r²SCAN+rVV10 predicts that PbLa2Br2 (R-3m) has a CBM effective mass of 0.44 m0.
rVV10 gives C2P2O6S2 (C2/c) (at 6 GPa) (remark: doubtful) a CBM effective mass of 1.08 m0.
r²SCAN+U gives CsCaUBr6 (P-31c) a CBM effective mass of 10.00 m0.
DFT (r2SCAN) predicts that Ba2(HF)3(AsF6)(BF4)2F (P63/mmc) has a CBM effective mass of 13.00 m0.
SCAN predicts that Ca3SiN3 (R-3) (on the lattice of Sr3SiN3) has a CBM effective mass of 0.75 m0.
GAM gives PbSnSSe (P2/m, no. 10) (remark: doubtful) a CBM effective mass of 0.19 m0.
vdW-DF-cx gives CdSiP$_{2}$ (I$\bar{4}$2d, no. 122) a CBM effective mass of 0.34 m0.
TM gives BaMgAg$_{2}$As$_{2}$O$_{8}$ (P$\bar{3}$, no. 147) a CBM effective mass of 0.34 m0.
PBEsol+D3(BJ) predicts that La3Au3SbP2H3 (R3) (remark: doubtful: the gap is so narrow that the bands may be inverted) has a CBM effective mass of 0.15 m0.
r²SCAN+U predicts that AlCrW$_{2}$O$_{8}$ (P2/c, no. 13) has a CBM effective mass of 3.20 m0.
TASK gives NaLiBe$_{2}$P$_{2}$ (P$\bar{3}$m1, no. 164) (remark: doubtful) a CBM effective mass of 0.48 m0.
r²SCAN+rVV10 predicts that Ba(OH)$_{2}$·H$_{2}$O (Pmc2$_{1}$, no. 26) has a CBM effective mass of 0.50 m0.